Computed values

tetragonal Cs₂RbTaOF₅ (I4mm) | rVV10 (remark: doubtful: a missing or small moment may come from starting with too little spin, or none) | near-Fermi-level density of states (DOS, window half-width ≈ 0.2 eV) 0.571 states/eV per atom